Calculated properties

r²SCAN+rVV10 predicts that NiMgBr4 (space group No. 166) has a volume of the unit cell (hexagonal axes) of 446.8 Å³ and a number of atoms in the cell of 18.
r²SCAN predicts that GaMn4CuS8 (space group No. 216) has a volume of the unit cell of 1019 Å³, a number of formula units Z of 4 and a volume per atom of 18.19 Å³.
rVV10 predicts that C6H6IP (space group No. 11) has a volume of the unit cell (Z = 2) of 367.6 Å³.
r²SCAN+rVV10 gives Ba5Bi3O (space group I4/mcm) a volume of the unit cell (Z = 4) of 1380 Å³.
PET-OMAD-S (machine-learned potential) gives AlScSi (space group No. 189) a volume of the unit cell (Z = 3) of 150.9 Å³.
r²SCAN predicts that InScO3 (space group No. 148) has a volume of the unit cell (hexagonal axes, 30 atoms) of 366.3 Å³ and a volume per atom of 12.21 Å³.
r²SCAN predicts that PdTi3S6 (space group P-31c) has a volume of the unit cell (20 atoms) of 362.0 Å³.
PET-OMat-S+D3(BJ) (machine-learned potential) predicts that Ba2Li2SbAs (space group No. 187) has a volume of the unit cell of 171.6 Å³ and a number of atoms in the cell of 6.
BLYP gives CoSc2 (space group No. 140) a volume of the unit cell of 229.7 Å³ and a number of formula units Z of 4.
r²SCAN+D3(BJ)-ATM predicts that tilasite (MgCaAsO4F) has a volume of the unit cell of 384.5 Å³ and a number of atoms in the cell of 32.
r²SCAN gives Ga3AlSr4Si4H4 (space group No. 156) a volume of the unit cell of 301.3 Å³ and a number of formula units Z of 1.
GGA-PBEsol gives Ta5Sc (space group No. 12) a volume of the unit cell of 220.2 Å³ and a number of atoms in the cell of 12.
HSE predicts that W2VNb (space group No. 65) has a volume of the unit cell (8 atoms) of 124.2 Å³ and a volume per atom of 15.53 Å³.
r²SCAN gives Pb2Rb2O3 (space group No. 199) a volume of the unit cell of 673.1 Å³, a number of formula units Z of 4 and a volume per atom of 24.04 Å³.
r²SCAN gives Ti25Pd27Sn26 (space group R3) a volume of the unit cell (hexagonal axes) of 4607 Å³, a number of formula units Z of 3 and a volume per atom of 19.69 Å³.
r²SCAN+U+rVV10 gives Sn5Mn3Cl16 (space group No. 1) a volume of the unit cell of 685.4 Å³ and a number of formula units Z of 1.
r²SCAN predicts that Ti2Mg3O7 (space group No. 2) has a volume of the unit cell of 133.9 Å³ and a number of formula units Z of 1.
r²SCAN+D3(BJ) gives Nb2CSTe (space group Cm) a volume of the unit cell (10 atoms) of 175.6 Å³ and a volume per atom of 17.56 Å³.
PET-MAD-S 1.6 (machine-learned potential) gives V4AgLuO12 (space group No. 2) a volume of the unit cell (Z = 1) of 267.5 Å³.
MACE-MPA-0 (machine-learned potential) gives AlCuLuBaO5 (space group No. 99) a volume of the unit cell (Z = 1) of 115.0 Å³ and a volume per atom of 12.78 Å³.
r²SCAN predicts that CrCs2Cl6 (space group No. 139) has a volume of the unit cell of 543.2 Å³ and a number of formula units Z of 2.
vdW-DF2 predicts that TaAu2Al (space group P63/mmc) has a volume of the unit cell of 155.1 Å³ and a number of atoms in the cell of 8.
HSE06+D3 predicts that SnLa2I2 (space group No. 166) has a volume of the unit cell (hexagonal axes, 15 atoms) of 611.3 Å³ and a volume per atom of 40.75 Å³.
GGA-PBEsol predicts that Ga7Au4Sc3 (space group No. 12) has a volume of the unit cell of 490.0 Å³ and a number of atoms in the cell of 28.
BEEF-vdW gives Al2Cu4Co (space group No. 107) a volume of the unit cell (14 atoms) of 183.4 Å³ and a volume per atom of 13.10 Å³.
MACE-MPA-0 (machine-learned potential) predicts that ZnCdCs2F6 (space group No. 139) has a volume of the unit cell of 346.2 Å³, a number of atoms in the cell of 20 and a volume per atom of 17.31 Å³.
r²SCAN gives NiMn3 (space group No. 194) a volume of the unit cell of 103.8 Å³, a number of formula units Z of 2 and a volume per atom of 12.97 Å³.
r²SCAN gives monoclinic BiSrO3 a volume of the unit cell (Z = 4) of 309.6 Å³.
r²SCAN predicts that AlScCu2O4 (space group No. 12) has a volume of the unit cell of 182.0 Å³ and a number of atoms in the cell of 16.
r²SCAN gives W4Al (space group No. 87) a volume of the unit cell (10 atoms) of 156.5 Å³ and a volume per atom of 15.65 Å³.
r²SCAN+rVV10 gives Li3P (space group P63/mmc) a volume of the unit cell (16 atoms) of 212.6 Å³ and a volume per atom of 13.29 Å³.
MS-B86bl predicts that GaTlAg2O4 (space group No. 164) has a volume of the unit cell (Z = 1) of 114.5 Å³.